Simulation summary

## Cmcm YGe(010) on Cmce BaB2Se6(001)
r2SCAN+rVV10 results
shortest film–substrate distance: 2.76 Å
interface dipole barrier: -1.52 eV

## hexagonal In2RhY6 [P-62m, hexagonal]
r2SCAN meta-GGA results
principal EFG component Vzz at the Rh site: 15.4 ×10²¹ V/m²
electric field gradient asymmetry η at the rhodium nucleus: 0.00
principal EFG component Vzz at the In site: 17.2 ×10²¹ V/m²
electric field gradient asymmetry η at the indium nucleus: 0.00
unsigned quadrupole coupling constant (QCC) of In: 322 MHz
highest NQR transition frequency for In: 53.6 MHz

## orthorhombic Ag2PdS [Cmcm, orthorhombic]
HSE06 + spin-orbit coupling results
σ/τ (undoped, 300 K): 84 ×10¹⁸ per Ω m s
σ/τ (undoped, 600 K): 85 ×10¹⁸ per Ω m s
σ/τ (undoped, 900 K): 87 ×10¹⁸ per Ω m s

## tetragonal NiPd2Pt [P4mm, tetragonal]
r2SCAN meta-GGA results
remark: metallic, and in good metals electrons carry most of the heat
Pugh's ratio B/G: 2.56
longitudinal wave speed cL: 4.78 km s⁻¹
sound velocity vT (shear mode): 2.42 km s⁻¹
mean sound velocity vm: 2.72 km s⁻¹
Debye temperature θD: 335 K
amorphous limit of the lattice thermal conductivity: 0.92 W m⁻¹ K⁻¹

## rhombohedral PtS8Sn3 [R-3m, rhombohedral]
DFT (PBEsol) results
calculated Eg (direct): 0.973 eV

## cubic LaRh4Sr [F-43m, cubic]
r2SCAN meta-GGA results
DOS at the Fermi level: 0.73 per eV per atom

## orthorhombic HfZr2 [Pnma, orthorhombic]
r2SCAN meta-GGA results
real dielectric function ε1(633 nm): -0.57
imaginary permittivity ε″ at 633 nm: 29

## orthorhombic CoO4SnZn [Imma, orthorhombic], at 600 K
r2SCAN+U results
phonon frequency below which 50% of the heat is carried for a grain size of 100 nm: 81 cm⁻¹
phonon frequency below which 90% of the heat is carried for a grain size of 100 nm: 231 cm⁻¹

## Tl2PbHfTe4 [C2/c]
r2SCAN+rVV10 results
energy above hull (E_hull): 0.0 meV atom⁻¹
atomisation energy per atom: 3.70 eV/atom
mass per unit volume: 8.15 g/cm^3
formation energy per atom including spin-orbit coupling: -0.578 eV/atom

## tetragonal CoHf3Ru2 [P4/mmm, tetragonal]
r2SCAN meta-GGA results
real dielectric function ε1(633 nm): 8.7
imaginary permittivity ε″ at 633 nm: 19

## α-PbO2-type germanium oxide, substitutional Al impurity at the Ge site
DD-RSH-CAM results
remark: further charges may be stable
(−/0) level relative to the valence band maximum: 1.74 eV
(−/0) level's depth below the conduction band minimum: 3.51 eV

## monoclinic Cd2K2OSe2 [C2/m, monoclinic], -1.5% biaxial strain in the (010) plane
SevenNet-0 (machine-learned potential) results
frequency of the lowest Γ-point optical mode (negative values denote imaginary frequencies): 57.50 cm⁻¹

## monoclinic Al2O13V4 [C2/m, monoclinic]
r2SCAN meta-GGA results
E_f: -2.69 eV/atom

## Ga3AlBSb5 [Imm2]
DFT (PBEsol) results
calculated band gap Eg: 0.00 eV

## 2H delafossite copper indium oxide, H interstitial defect
DD-RSH-CAM results
(0/+) level relative to the valence band maximum: 0.67 eV
(0/+) level's depth below the conduction band minimum: 1.83 eV

## monoclinic ZrO2 [P21/c], Al on Zr's site next to interstitial H
HSE06 hybrid DFT results
(0/+) level relative to the valence band maximum: 0.52 eV
(0/+) level's depth below the conduction band minimum: 4.68 eV
(2−/0) level relative to the valence band maximum: 4.35 eV
(2−/0) level's depth below the conduction band minimum: 0.86 eV

## LaOBr/MoSi2N4 vdW heterojunction
r2SCAN+rVV10 with HSE06 band edges results
conduction-band offset (LaOBr minus MoSi2N4): 1.21 eV

## cubic CdPt3 [Pm-3m, cubic], +1.6% biaxial strain in the (001) plane, other dimensions held
DFT (PBEsol) results
frequency of the lowest Γ-point optical mode (negative values denote imaginary frequencies): 103.0 cm⁻¹

## cubic CoNiPd2 [Fm-3m, cubic]
PBEsol+DMFT at 600 K with a fixed double counting results
relative DMFT spectral weight of the magnetic ions at the poorer gap edge (taken as 0 for no gap or a gap set by a wide band): 0.00 %
average long-lived magnetic moment of the Co atoms from DMFT: 1.93 μ_B

## orthorhombic CoGa6Ir5 [Cmmm, orthorhombic]
r2SCAN meta-GGA results
Drude plasma frequency: 4.51 eV
Fermi velocity vF (rms): 6.59 ×10⁵ m/s
λ × ρ0: 18.2 ×10⁻¹⁶ Ω m²
lowest free-carrier plasma energy: 4.31 eV
largest principal value of ωp: 4.86 eV
resistivity–mean free path product along the best axis: 15.4 ×10⁻¹⁶ Ω m²

## BaZnSnS4 [Fdd2], K on Ba's site, site 8a at 0 0 0.5
r2SCAN+rVV10 with HSE06 band edges results
remark: further charges may be stable
emission linewidth at room temperature for electron capture by the 0 charge state: 0.43 eV

## monoclinic Cd3Te4Zn [C2/m, monoclinic]
DFT (PBEsol) results
electronic DOS in a window of about ±0.2 eV centered on the Fermi energy: 0.489 states/eV per atom

## tetragonal BeHgSe2 [I-42d, tetragonal]
r2SCAN meta-GGA results
remark: signs depend on the cell's orientation
electronic part of the linear electro-optic coefficient r63: -2.87 pm/V
electronic part of the linear electro-optic coefficient r41: -3.25 pm/V

## rhombohedral AuNi4 [R-3m, rhombohedral], at 8 GPa
HSEsol results
remark: doubtful: the cell isn't fully relaxed
calculated band gap Eg: 0.00 eV